Crystal & Symmetry & Theory & Remark & Result \\
\hline
antifluorite sodium selenide & Fm-3m & r2SCAN+rVV10 & without LO-TO splitting & highest zone-center phonon frequency 183 cm-1 \\
Sm2(C4O4)3·4H2O & P21/c & r2SCAN+rVV10 & 4f levels left out & energy above hull 237 meV/atom; density 3.06 g/cm³ \\